PBE+D3(BJ) run on orthorhombic CuBiSrS3 (space group Cmcm) finished: unit cell volume (24 atoms) = 528.8 Å³
DFT (r2SCAN) run on monoclinic V10TaZr (space group C2/m) finished: unit cell volume (Z = 2) = 347.2 Å³, volume per atom = 14.47 Å³
TPSS run on TiHfGaAl (space group Pmmm) finished: conventional cell volume = 67.53 Å³, number of atoms in the cell = 4
DFT-PBEsol run on rhombohedral Pd5Fe (space group R32) finished: cell volume V (hexagonal axes) = 255.9 Å³, number of atoms in the cell = 18, volume per atom = 14.22 Å³
r2SCAN+D4 run on triclinic Hg3O2I (space group P-1) finished: unit-cell volume = 274.4 Å³, number of formula units Z = 2, volume per atom = 22.87 Å³
GFN1-xTB (tight binding) run on rhombohedral Ga4In3P6As (space group R3m) finished: unit-cell volume (hexagonal axes, Z = 3) = 1004 Å³
DFT (r2SCAN) run on orthorhombic Pd2Sr3Ge3 (space group Cmcm) finished: conventional cell volume (Z = 4) = 778.2 Å³
DFT-PBEsol run on tetragonal Al5PSb4 (space group I-4) finished: unit cell volume = 542.7 Å³, number of formula units Z = 2
PET-OMAD-S (machine-learned potential) run on monoclinic Al8GaIn3As12 (space group Cm) finished: unit cell volume = 1156 Å³, number of formula units Z = 2
r2SCAN+D3(BJ) run on monoclinic ordered GaSe0.5S0.5 (space group P21/m) finished: unit cell volume (8 atoms) = 184.7 Å³
MACE-MPA-0+D3(BJ) (machine-learned potential) run on tetragonal PbHf2SiO8 (space group I-4m2) finished: cell volume (Z = 2) = 297.7 Å³
DFT (r2SCAN) run on β-thallium perrhenate finished: volume of the unit cell = 1300 Å³, number of formula units Z = 12, volume per atom = 18.06 Å³